orthorhombic yttrium fluoride (101) deposited on cubic nickel disilicide (111) by r2SCAN+rVV10 (remark: an idealized interface; this method failed its lab check) => inverse interfacial capacitance density in the static limit 3.4 m²/F, ΔEOT in the static (relaxed-ion) limit 1.2 Å
cubic barium fluoride (111) deposited on hexagonal titanium(0001) by r2SCAN+rVV10 (remark: an idealized interface; this method failed its lab check) => inverse interfacial capacitance density in the static limit -1.2 m²/F, ΔEOT in the static (relaxed-ion) limit -0.4 Å